[r2SCAN] VNbWRu3 [P4mm, No. 99]: unit-cell volume (Z = 1) = 88.34 Å³
[r2SCAN] TmCuSb2 [P4/nmm, No. 129]: conventional cell volume (8 atoms) = 177.7 Å³
[r2SCAN+SOC] CaIrSn [P4/nmm, No. 129]: volume of the unit cell (6 atoms) = 138.7 Å³, volume per atom = 23.11 Å³
[PBE] SnSiO4 [I41/amd, No. 141]: unit cell volume = 264.2 Å³, number of formula units Z = 4, volume per atom = 11.01 Å³
[r2SCAN] FeScGaAlN4 [P3m1]: unit-cell volume (16 atoms) = 178.9 Å³, volume per atom = 11.18 Å³
[r2SCAN] BaRh3Sn2 [P6/mmm, No. 191]: unit cell volume = 126.8 Å³, number of formula units Z = 1
[MEAM (force field)] MnNi6 [C2/m, No. 12]: conventional cell volume (14 atoms) = 155.9 Å³
[SevenNet-0 (machine-learned potential)] Mg2Mn5Se2Te5 [R3m, No. 160] (remark: not the ground state): unit cell volume (hexagonal axes) = 1297 Å³, number of formula units Z = 3